DFT-r2SCAN predicts that LaPtGeSi [Cmcm] has an energy of formation of -1.11 eV per atom.
r2SCAN+rVV10 predicts that CoPtS₄ [C2/m, no. 12] has an energy of formation of -0.40 eV per atom.
AM05 predicts that Mg₄ZnS₄Se [R3m, no. 160] (remark: doubtful: it includes the strain energy of another functional's geometry) has an energy of formation of -1.19 eV per atom.
DFT-r2SCAN predicts that Heusler Rh₂MnSi has an energy of formation of -0.74 eV per atom.
DFT-PBEsol gives KInCl₄ [I4̄, no. 82] an energy of formation of -1.41 eV per atom.
r2SCAN+rVV10 gives Ge₂SeS [P2₁/m, no. 11] an energy of formation of -0.24 eV per atom.
DFT-r2SCAN gives NiAg₂In₄ [R3̄m, no. 166] an energy of formation of -0.01 eV per atom.
r2SCAN+rVV10 predicts that Cu₂CdSnTeSe₃ [Cm, no. 8] has an energy of formation of -0.38 eV per atom.
DFT (LDA) predicts that TaSn₃Se₈ [P3m1, no. 156] (remark: doubtful: it includes the strain energy of another functional's geometry) has an energy of formation of -0.40 eV per atom.
DFT-HSE06 predicts that LiZn₂InSe₄ [I4̄2m, no. 121] has an energy of formation of -0.94 eV per atom.
r2SCAN+rVV10 predicts that CuTa2S4 [P3m1] has an energy of formation of -1.07 eV per atom.
r2SCAN+U+rVV10 gives Mn4SiO4(TeO3)Cl2 [P21/m] an energy of formation of -2.04 eV per atom.
DFT-r2SCAN gives La₂NbN₃ [C2/c, no. 15] an energy of formation of -1.46 eV per atom.
r2SCAN+rVV10 gives Ag₂Te₂S [C2/m, no. 12] an energy of formation of 0.01 eV per atom.
r2SCAN+rVV10 predicts that CsLiReBr₆ [P3̄1c, no. 163] has an energy of formation of -1.07 eV per atom.
DFT-r2SCAN gives CaAl₄O₇ [C2/c, no. 15] an energy of formation of -3.32 eV per atom. Measurements on it find a formation enthalpy of -4023.8 kJ/mol (298 K).